First-principles data

formula, symmetry, functional, result
tetragonal Mg3Pd2In, P4/mmm, r2SCAN meta-GGA, per-atom electron population of the occupied Pd(4d) states 9.7; barycentre of the filled part of the Pd 4d band referenced to the Fermi energy -3.28 eV; per-atom electron population of the occupied In(5s) states 1.4; barycentre of the filled part of the In 5s band referenced to the Fermi energy -5.54 eV; per-atom electron population of the occupied In(5p) states 2.8; barycentre of the filled part of the In 5p band referenced to the Fermi energy -3.03 eV
hexagonal YRuSn, P-62m, r2SCAN meta-GGA, per-atom electron population of the occupied Sn(5p) states 2.7; barycentre of the filled part of the Sn 5p band referenced to the Fermi energy -2.89 eV
monoclinic Pb2Cd3(SeO3)4I2, P2/c, r2SCAN meta-GGA, per-atom electron population of the occupied Se(4p) states 2.1; occupied Se 4p band center relative to the valence band maximum -5.18 eV; per-atom electron population of the occupied I(5p) states 5.5; occupied I 5p band center relative to the valence band maximum -0.65 eV; per-atom electron population of the occupied O(2p) states 5.0; occupied O 2p band center relative to the valence band maximum -3.19 eV
monoclinic GaSnF4, C2/m, r2SCAN meta-GGA, per-atom electron population of the occupied Ga(4s) states 0.8; occupied Ga 4s band center relative to the valence band maximum -4.45 eV; per-atom electron population of the occupied Ga(4p) states 0.9; occupied Ga 4p band center relative to the valence band maximum -3.34 eV; per-atom electron population of the occupied Sn(5s) states 1.7; occupied Sn 5s band center relative to the valence band maximum -3.15 eV
Tb2CuB8O16, P21/c, r²SCAN+U, per-atom electron population of the occupied O(2p) states 4.9; occupied O 2p band center relative to the valence band maximum -3.52 eV
orthorhombic Pd2RhSe2, Ibam, r2SCAN meta-GGA, per-atom electron population of the occupied Pd(4d) states 9.2; barycentre of the filled part of the Pd 4d band referenced to the Fermi energy -2.88 eV; per-atom electron population of the occupied Rh(4d) states 8.2; barycentre of the filled part of the Rh 4d band referenced to the Fermi energy -3.29 eV; per-atom electron population of the occupied Se(4p) states 4.2; barycentre of the filled part of the Se 4p band referenced to the Fermi energy -5.07 eV
monoclinic In2GaF6, C2/m, r2SCAN meta-GGA, per-atom electron population of the occupied In(5s) states 1.1; barycentre of the filled part of the In 5s band referenced to the Fermi energy -4.38 eV; per-atom electron population of the occupied In(5p) states 0.9; barycentre of the filled part of the In 5p band referenced to the Fermi energy -4.40 eV; per-atom electron population of the occupied Ga(4s) states 0.4; barycentre of the filled part of the Ga 4s band referenced to the Fermi energy -9.18 eV
C11H11BrN2O2, P21, r²SCAN+rVV10, per-atom electron population of the occupied C(2p) states 2.7; occupied C 2p band center relative to the valence band maximum -4.59 eV; per-atom electron population of the occupied H(1s) states 0.7; occupied H 1s band center relative to the valence band maximum -5.60 eV; per-atom electron population of the occupied O(2p) states 4.7; occupied O 2p band center relative to the valence band maximum -2.75 eV
monoclinic Ho3Co2Ge4, C2/m, r2SCAN meta-GGA, per-atom electron population of the occupied Ho(5d) states 2.2; barycentre of the filled part of the Ho 5d band referenced to the Fermi energy -2.73 eV; per-atom electron population of the occupied Co(3d) states 7.9; barycentre of the filled part of the Co 3d band referenced to the Fermi energy -2.09 eV; per-atom electron population of the occupied Ge(4s) states 1.4; barycentre of the filled part of the Ge 4s band referenced to the Fermi energy -9.02 eV
orthorhombic KPbGaTe3, Cmcm, r²SCAN+rVV10, per-atom electron population of the occupied K(3p) states 6.0; occupied K 3p band center relative to the valence band maximum -14.38 eV; per-atom electron population of the occupied Pb(6s) states 1.9; occupied Pb 6s band center relative to the valence band maximum -7.41 eV; per-atom electron population of the occupied Pb(6p) states 1.7; per-atom electron population of the occupied Ga(4s) states 1.2
tetragonal Ti2MnIr2AgAl2, P-4m2, r2SCAN meta-GGA, per-atom electron population of the occupied Ag(4d) states 9.7; barycentre of the filled part of the Ag 4d band referenced to the Fermi energy -6.15 eV; per-atom electron population of the occupied Al(3p) states 2.5; barycentre of the filled part of the Al 3p band referenced to the Fermi energy -3.89 eV
orthorhombic La2YAu2Zn2Si4, Immm, r2SCAN meta-GGA, per-atom electron population of the occupied La(5d) states 2.5; barycentre of the filled part of the La 5d band referenced to the Fermi energy -2.42 eV; per-atom electron population of the occupied La(4f) states 0.2; barycentre of the filled part of the La 4f band referenced to the Fermi energy -2.04 eV; per-atom electron population of the occupied Y(4d) states 2.1; barycentre of the filled part of the Y 4d band referenced to the Fermi energy -2.13 eV